With PET-OMAD-S (machine-learned potential), we obtain for Cd1 Pb1 Se2 (C2/m, no. 12) a unit cell volume (24 atoms) of 606.5 Å³ and a volume per atom of 25.27 Å³.

Calculations on zinc blende SnGe with PBEsol yield a cell volume of 239.4 Å³, a number of formula units Z of 4 and a volume per atom of 29.92 Å³.